amorphous Al0.7In0.3O1.5 on GaN | r²SCAN with hybrid band edges (remark: a learned potential made the glass) | valence band discontinuity (barrier for holes from GaN into Al$_{0.7}$In$_{0.3}$O$_{1.5}$) 1.48 eV
orthorhombic Y$_6$Zn$_5$Sn (space group Immm, No. 71), Sc substitutional on Y (ScY) (next to 1 Sn, 6 Y and 7 Zn), doped with 8.33% scandium | HSE06 | DOS near E$_F$ (about ±0.4 eV) 0.545 states/eV per atom
tetragonal Fe$_5$Co$_4$ (space group I4/mmm, No. 139), double counting: fixed, bands: pbesol, kelvin: 600 | PBEsol+DMFT at 600 K with a fixed double counting | magnetic-ion contribution to the states at the poorer edge of the DMFT gap (0 if there is no gap or a wide band sets it) 0.00 %
tetragonal ordered Zr$_{0.5}$Ti$_{0.5}$W$_4$ (space group P4/m, No. 83) | r²SCAN | volume per atom 16.3 Å^3/atom